compound & space group & functional & result \\
\hline
orthorhombic Li₃ClI₂ & Imm2 & PBEsol+D3(BJ) & cell volume V 318.7 Å³; number of atoms in the cell 12; volume per atom 26.56 Å³ \\
orthorhombic SnInAg₂ & Cmmm & GGA-PBE & cell volume V 172.5 Å³; number of formula units Z 2 \\
tetragonal CuGeAs₂ & I4̄2d & r2SCAN meta-GGA & cell volume V (Z = 4) 339.9 Å³; volume per atom 21.25 Å³ \\
PtCu3 & Pm-3m & B3LYP & cell volume V (Z = 1) 53.96 Å³ \\
orthorhombic Co₄Zr₃Ge₄ & Immm & r2SCAN meta-GGA & cell volume V 324.8 Å³; number of atoms in the cell 22 \\
orthorhombic PbSrAsI & Pmm2 & DFT-LDA & cell volume V (Z = 1) 171.1 Å³; volume per atom 42.77 Å³ \\
trigonal Cd₅ZnTe₆ & P31m & bond-order (force field) & cell volume V 394.3 Å³; number of formula units Z 1 \\
orthorhombic Hf₂FeF₁₁ & Ibam & r2SCAN+U & cell volume V 748.7 Å³; number of atoms in the cell 56 \\
Zr7W2Ge2C8 & P63/mmc & r2SCAN meta-GGA & cell volume V (38 atoms) 513.0 Å³ \\
Hf2Zr2AuC3 & P63/mmc & r2SCAN meta-GGA & cell volume V (16 atoms) 235.4 Å³; volume per atom 14.71 Å³ \\
rhombohedral Sn₅Te₆ & R3̄m & r2SCAN+rVV10 & cell volume V (hexagonal axes) 1051 Å³; number of atoms in the cell 33 \\
tetragonal Au₂BaO₄ & I4₁/a & r2SCAN meta-GGA & cell volume V (28 atoms) 431.0 Å³; volume per atom 15.39 Å³ \\